Calculated properties

Task: estimate the r2SCAN meta-GGA result for AlSiTm (space group Cmcm).
Answer: λ at the reflectance dip 540 nm and R_min at the reflectivity dip 52 %